At the DFT (r2SCAN) level, RbBe2BO3F2 (space group R32) (300 K) shows an intragranular κ_lat along the a axis (grain size 100 nm) of 4.3 W/mK, a κ_L ∥ b (within one 100 nm grain) of 4.3 W/mK and a lattice thermal conductivity κ_L of an individual 100 nm crystallite along the c axis of 1.0 W/mK.

At the hybrid DFT (HSE06) level, the Mg-Sc-Pd compound Mg2ScPd3 (space group P4/mmm) (+1.5% axial strain in the [110] direction) shows a lowest ω_opt(Γ) (< 0 if imaginary) of 83.30 cm⁻¹.

At the DFT (r2SCAN) level, ScInO3 (space group P63/mmc) (at 600 K) shows a lattice thermal conductivity along the a axis of 6.7 W/mK, a κ_ph ∥ b of 6.7 W/mK and a κ_L along c of 5.2 W/mK.

According to r²SCAN+rVV10, CsBaVS4 (cesium barium vanadium sulfide) (space group P2_1/m) has a b-axis hole effective mass of 0.65 mₑ, a m_h* along a of 2.3 mₑ and an effective hole mass along the ab-plane normal of 49 mₑ.

According to PET-MAD-S 1.6 (machine-learned potential), K4Ca2Cd2BiSb3 (space group Fmm2) has a bulk elastic modulus of 21 GPa.

At the DFT (r2SCAN) level, Sn3Pt2PdLa2Ca (space group Amm2) (remark: metallic, and in good metals electrons carry most of the heat) shows a B/G ratio of 2.10, a longitudinal sound velocity of 4.02 km/s, a v_t of 2.17 km/s, a mean sound velocity v_m of 2.42 km/s, a Debye temperature (Θ_D) of 253 K and a κ_min of 0.57 W/mK.

According to DFT (r2SCAN), Fr2AgIrF6 (francium silver iridium fluoride) (space group Fm-3m) has an electric field gradient V_zz at Fr of 0.00 ×10²¹ V/m², an electric field gradient V_zz at Ag of 0.00 ×10²¹ V/m², an electric field gradient V_zz at Ir of 0.00 ×10²¹ V/m², an electric field gradient V_zz at F of 17.0 ×10²¹ V/m² and a F-site field-gradient asymmetry parameter of 0.00.

At the r²SCAN+rVV10 level, P63/mmc Zr(0001) on I-42d CdSnAs2(110) shows a shortest distance across the interface of 2.64 Å and a dipole potential step across the interface of -0.09 eV.

According to PET-MAD-S 1.6 (machine-learned potential), Al3BP3Sb (space group Amm2) has an average volume per atom of 20.0 Å^3/atom.

According to DFT (r2SCAN), hexagonal EuO3H3 has a local magnetic moment on Eu of 5.98 Bohr magnetons.

According to r²SCAN+U shifted to the HSE06 gap, Cs2LiV3F12 (cesium lithium vanadium fluoride) (space group R-3) has a static refractive index n(0) of 1.53, an ε_∞ of 2.33, an optical constant n at 589 nm of 1.54, an optical anisotropy Δn in the long-wavelength limit of 0.048, a birefringence (λ = 589 nm) of 0.045 and a V-number of 37.

At the DFT (r2SCAN) level, Ba3Pt2ZrO9 (barium platinum zirconium oxide) (space group P6_3/mmc) (600 K) shows a cubic-to-harmonic force ratio in percent at classical thermal displacements of 20, a % of heat-carrying phonon scattering from 4ph processes of 21 and a Wigner coherence term as a percentage of total κ_L of 29.

According to DFT (r2SCAN), SrZnO2 (strontium zinc oxide) (space group Pnma) has a work of adhesion W_ad on Ag(001) (r2SCAN) of 0.52 J/m^2, an interfacial energy with Ag(001) (r2SCAN) of 1.40 J/m^2 and an adhesion-to-cohesion ratio for contact with silver (001) at the r²SCAN level of 0.26.

According to DFT (r2SCAN), the Ca-Mg-Cu compound Ca12MgCu5 (space group Immm) has a number of interstitial electrons per formula unit of 0.52.

At the r²SCAN+rVV10 level, CdRb2I2Cl2 (space group Ama2) shows a formation enthalpy of -1.62 eV/atom.

At the r²SCAN+rVV10 level, CuMg2Se6 (copper magnesium selenide) (space group P-3) shows a D_calc of 5.11 g/cc, a ΔE vs. competing phases of 36 meV/atom, a cohesive energy of 3.35 eV/atom and an electronic DOS g(E_F) of 0.34 per eV per atom.

At the hybrid DFT (HSE06) level, Fe2PO4Cl (space group C2/c) shows a calculated minimum direct band gap of 3.64 eV.

At the DFT (PBEsol) level, ZnPb2Se3 (space group P-3m1) shows a lowest ω_opt(Γ) (< 0 if imaginary) of 29.14 cm⁻¹.

At the DFT (r2SCAN) level, Ag5Ga7 (space group C2/m) shows an average net Bader charge per Ag atom of -0.15 e and an average net Bader charge per Ga atom of 0.11 e.

At the hybrid DFT (HSE06) level, Ca3Dy2UN6 (calcium dysprosium uranium nitride) (space group C2/m) (remark: 4f levels left out) shows a calculated E_g of 2.70 eV.

According to hybrid DFT (HSE06), wurtz-stannite HgCu2SiS4 has a calculated minimum direct band gap of 1.64 eV, a calculated band gap with SOC of 1.64 eV and a calculated lowest direct bandgap including spin-orbit interaction of 1.64 eV.

At the DFT (r2SCAN) level, Bi6ZnO4(AsO4)4 (space group P1) shows a formation enthalpy of -1.43 eV/atom.

According to DFT (r2SCAN), the (110) surface plane of Y4AsSe3 (space group P4/mmm) has a vacuum work function of 2.68 eV.

At the DFT (r2SCAN) level, BaFe2S4 (barium iron sulfide) (space group P4/nbm) (remark: the magnetic order is undecided) shows a net spin moment of 0.00 μ_B/atom.

According to DFT (r2SCAN), CaMn3Ge2 (calcium manganese germanide) (space group P6_3/mmc) has a Ca 3d projected DOS at the Fermi level (states/eV per Ca atom) of 0.30, a Mn 3d projected DOS at the Fermi level (states/eV per Mn atom) of 0.53, a Ge 4s projected DOS at the Fermi level (states/eV per Ge atom) of 0.011 and a Ge 4p projected DOS at the Fermi level (states/eV per Ge atom) of 0.23.

At the DFT (r2SCAN) level, W2Rh9Pt (space group P4/mmm) shows a R(450 nm) of 70 %, a R(550 nm) of 70 %, a R(633 nm) of 73 % and a R(650 nm) of 73 %.

According to DFT (r2SCAN), Ba2Pt6GaSb (barium platinum gallium antimonide) (space group C2/m) has a Ga 4p electron count per atom (filled states) of 2.4, an occupied Ga 4p band centre relative to E_F of -3.41 eV, a Sb 5s electron count per atom (filled states) of 1.6, an occupied Sb 5s band centre relative to E_F of -10.59 eV, a Sb 5p electron count per atom (filled states) of 3.5 and an occupied Sb 5p band centre relative to E_F of -4.29 eV.

At the r²SCAN+rVV10 level, Cs2Pu3S6 (space group C2/m) shows a hull distance of 0.0 meV/atom, a cohesive energy of 4.76 eV/atom, a D_calc of 5.61 g/cc and an E_form (SOC) of -1.926 eV/atom.

At the r²SCAN+U level, sarcopside-type Co3P2O8 (space group P2_1/c) (300 K) shows a frequency at 50% cumulative lattice thermal conductivity of 66 cm⁻¹ and a frequency at 90% cumulative lattice thermal conductivity of 167 cm⁻¹.

According to r²SCAN+rVV10, Ta2Se3 (tantalum selenide) (space group C2/m) has a volume-normalised absorption cross-section of a small spherical particle in water over 400–700 nm of 12 μm²/μm³ and a volume-normalised absorption cross-section of a small spherical particle in water over 700–1350 nm of 5.1 μm²/μm³.

According to SOGGA, Sr5BaSSe3Te2 (space group Cm) (-2.4% axial strain in the [100] direction) has an average volume per atom of 31.4 Å^3/atom.

According to DFT (r2SCAN), the Sc-Ti-Mo compound ScTi2Mo (space group P4/mmm) has a local magnetic moment on Sc of 0.45 Bohr magnetons, a local magnetic moment on Ti of 0.36 Bohr magnetons and a local magnetic moment on Mo of -0.23 Bohr magnetons.